First-principles data

r²SCAN+rVV10 gives the calcium cadmium sulfide Ca3CdS4 in Pmmm a calculated least direct gap of 2.78 eV. DFT-r2SCAN gives Ca2TiSiO6 in Fm-3m a calculated least direct gap of 2.88 eV. DFT-HSE06 predicts that GeSi2N4 in Fd-3m has a calculated least direct gap of 4.82 eV, a density of 5.05 g/cm³ and an energy above competing phases of 78 meV/atom. DFT-HSE06 gives Na2Sr2PbO5 in C2/m a calculated least direct gap of 2.55 eV. DFT-HSE06 gives the lead mercury iodide Pb2HgI6 in P-1 a calculated least direct gap of 2.79 eV. DFT-HSE06 gives the potassium silver vanadium selenide K2AgVSe4 in Fddd a calculated least direct gap of 2.00 eV. r²SCAN+rVV10 predicts that ordered AlSb0.5P0.5 in I-42d has a calculated least direct gap of 1.46 eV. DFT-HSE06 predicts that A-lanthanum(III) oxide has a calculated least direct gap of 5.42 eV. Measurements on La2O3 (C-form, Ia-3) find an optical gap of 5.6 eV (film, onset of strong absorption, UV absorption edge). DFT-HSE06 predicts that Rb2LiVO4 in Cmc21 has a calculated least direct gap of 5.68 eV. DFT-HSE06 gives As4O7 in R-3m a calculated least direct gap of 5.22 eV. r²SCAN+rVV10 predicts that the cesium manganese hydride CsMnH3 in P63/mmc has a calculated least direct gap of 1.80 eV. r²SCAN+rVV10 predicts that BiCmBr6 in Amm2 has a calculated least direct gap of 2.67 eV. DFT-HSE06 gives potassium metaphosphate (KPO3) in Pbcm a calculated least direct gap of 7.33 eV. DFT-r2SCAN predicts that CuFe2S3 in Cc has a calculated least direct gap of 0.68 eV. DFT-HSE06 predicts that the potassium mercury sulfide K2Hg3S4 in Ibam has a calculated least direct gap of 2.68 eV. DFT-HSE06 gives the potassium silver selenide KAgSe in P4/nmm a calculated least direct gap of 1.40 eV. DFT-HSE06 predicts that the thallium palladium fluoride Tl5Pd2F13 in I4/mmm has a calculated least direct gap of 2.50 eV. DFT-HSE06 predicts that the rubidium chromium selenide Rb2CrSe2 in Immm has a calculated least direct gap of 2.69 eV. HSE06+D3 gives CdAsO2F in P1 a calculated least direct gap of 3.70 eV, a density of 5.39 g/cm³ and an energy above competing phases of 78 meV/atom. HSE06+D3 gives AsSBr in Pna21 a calculated least direct gap of 3.02 eV, a density of 4.16 g/cm³ and an energy above competing phases of -11 meV/atom. DFT-HSE06 predicts that layered perovskite potassium tetrafluorozincate has a calculated least direct gap of 8.23 eV. HSE06+D3 gives ordered Hf0.5Ti0.5S3 in Pm a calculated least direct gap of 1.51 eV, a density of 4.71 g/cm³ and an energy above competing phases of 14 meV/atom. DFT-HSE06 gives the sodium titanium oxide Na2TiO3 in P21/c a calculated least direct gap of 5.42 eV. DFT-HSE06 gives KSm(CO3)2 in R-3 (remark: 4f levels left out) a calculated least direct gap of 6.34 eV.